Within PET-OMAD-S (machine-learned potential), cubic SrLi3 (Fm-3m, cubic) is found to have a unit cell volume of 466.3 Å³ and a number of formula units Z of 4.

rhombohedral Bi4SbAs3 (R3m, rhombohedral) was studied in DFT (PBEsol), where its unit cell volume (hexagonal axes) equals 690.0 Å³ and its number of formula units Z equals 3.

Within r2SCAN+rVV10, rhombohedral In6SnBr8 (R-3, rhombohedral) is found to have a unit-cell volume (hexagonal axes) of 1566 Å³ and a number of atoms in the cell of 45.

Within DFT (r2SCAN), In2Ge2O7 (Fd-3m) is found to have a unit cell volume (88 atoms) of 924.1 Å³ and a volume per atom of 10.50 Å³.

orthorhombic LaCuGa3 (Fmm2, orthorhombic) was studied in DFT (r2SCAN), where its unit cell volume equals 381.1 Å³ and its number of formula units Z equals 4.

monoclinic In2BiSbS4 (P2/m, monoclinic) was studied in HISS, where its volume of the unit cell equals 207.9 Å³ and its number of formula units Z equals 1.

Within DFT (PBEsol), tetragonal CaYPS (P4/mmm, tetragonal) is found to have a unit cell volume of 88.63 Å³, a number of formula units Z of 1 and a volume per atom of 22.16 Å³.

Within DFT (r2SCAN), orthorhombic IrRh3 (Pmmm, orthorhombic) is found to have a unit-cell volume (4 atoms) of 55.32 Å³.

Within r2SCAN+rVV10, hexagonal HgPtO2 (P6_3/mmc, hexagonal) is found to have a volume of the conventional unit cell of 126.6 Å³ and a number of atoms in the cell of 8.

hexagonal Sc2O3 (P6/mmm, hexagonal) was studied in PET-OMat-S+D3(BJ) (machine-learned potential), where its unit cell volume (Z = 1) equals 73.92 Å³.

orthorhombic AlB7Sb8 (Imm2, orthorhombic) was studied in PET-OMat-S (machine-learned potential), where its unit cell volume equals 670.2 Å³ and its number of atoms in the cell equals 32.

triclinic HfTiNb4 (P-1, triclinic) was studied in DFT (r2SCAN), where its conventional cell volume (6 atoms) equals 111.4 Å³ and its volume per atom equals 18.57 Å³.

Ni2PdF8 (C2/m) was studied in r2SCAN+U, where its unit-cell volume (22 atoms) equals 254.8 Å³ and its volume per atom equals 11.58 Å³.

Pt3AsTe5 (P31m) was studied in DFT (r2SCAN), where its unit cell volume equals 223.8 Å³ and its number of formula units Z equals 1.

tetragonal Tl2PbMgTe4 (I-42m, tetragonal) was studied in r2SCAN+rVV10, where its cell volume (16 atoms) equals 524.3 Å³.

cubic antiperovskite Ba3NBi was studied in PBE+D4, where its unit cell volume equals 174.2 Å³ and its number of atoms in the cell equals 5.

MgZn(OH)4 (Pm) was studied in r2SCAN+D3, where its conventional cell volume (10 atoms) equals 78.10 Å³.

NaNCO (R-3) was studied in DFT (PBEsol), where its unit cell volume (hexagonal axes, 72 atoms) equals 1305 Å³.

tetragonal Sc4Nb4SnGe3 (I4mm, tetragonal) was studied in DFT (PBEsol), where its volume of the conventional unit cell equals 458.6 Å³, its number of atoms in the cell equals 24 and its volume per atom equals 19.11 Å³.

Within CHGNet 0.3.0 (machine-learned potential), orthorhombic RuCoCuAl3 (Amm2, orthorhombic) is found to have a volume of the unit cell of 153.7 Å³ and a number of atoms in the cell of 12.

Sc2PdRh (P4/mmm) was studied in vdW-DF-cx, where its unit cell volume equals 67.48 Å³ and its number of atoms in the cell equals 4.

orthorhombic MnZnGeO4 (Pnma, orthorhombic) was studied in PBE+U, where its cell volume equals 342.7 Å³ and its number of atoms in the cell equals 28.

Within hybrid DFT (HSE06), tetragonal NaBVO4 (I-4, tetragonal) is found to have a unit cell volume (Z = 2) of 170.5 Å³.

Within DFT (PBEsol), hexagonal InGaS3 (P6_3/mmc, hexagonal) is found to have a volume of the conventional unit cell of 209.1 Å³ and a number of formula units Z of 2.